Computed values

r2SCAN meta-GGA run on Ti2Nb3Zn3 (Pmmm, orthorhombic) finished: D(E_F) = 0.65 per eV per atom
SevenNet-l3i5+D3(BJ) (machine-learned potential) run on SrZnC2O6 (R-3, rhombohedral) finished: Hill shear modulus = 29.62 GPa, VRH-averaged elastic modulus E = 79.80 GPa, elastic stiffness c11 = 164.1 GPa, elastic stiffness c12 = 84.91 GPa, elastic stiffness c13 = 60.33 GPa, elastic stiffness c33 = 92.44 GPa
HSE06 hybrid DFT run on B4N2PAs (R3m, rhombohedral), +1.6% [11-20] uniaxial strain finished: calculated bandgap energy = 0.60 eV
r2SCAN meta-GGA run on SmIrIn2 (Cmcm, orthorhombic) finished: ħω_p,a = 4.1 eV, b-axis plasma energy = 3.7 eV, c-axis plasma frequency = 4.5 eV